Simulation summary

| Compound | Symmetry | Theory | Remark | Net moment [μB/formula unit] |
|---|---|---|---|---|
| orthorhombic LaOS₂V | Pnma, orthorhombic | r2SCAN | the magnetic order is undecided | 2.0 |
| orthorhombic B₄Mn₃W₃ | Amm2, orthorhombic | r2SCAN | - | 0.00 |
| CaLa6Zr6F44 | R3 | PBE0 | - | 0.00 |
| ScMn3Ni6Cu6 | R3 | r2SCAN | another spin order may be lower | 12.99 |
| hexagonal Co₆Ge₆Yb | P6/mmm, hexagonal | r2SCAN | the magnetic order is undecided | 0.41 |
| CaTiBi3 | Pbcm | r2SCAN+rVV10 | - | 0.00 |
| trigonal Co₃CuO₄ | P-3m1, trigonal | r2SCAN+U | - | 2.0 |
| ZrPd5Te | P4/mmm | r2SCAN | - | 0.00 |
| Ta2Ni3Ru3 | Pmmm | r2SCAN | - | 0.42 |
| monoclinic Al₂CaMnO₆ | C2/m, monoclinic | r2SCAN+U+rVV10 | - | 0.00 |
| trigonal CrHfMo₂N₄ | P3m1, trigonal | r2SCAN | another spin order may be lower | 2.74 |
| KOsF6 | R-3 | SOGGA | other calculations of this phase find no net moment | 3.00 |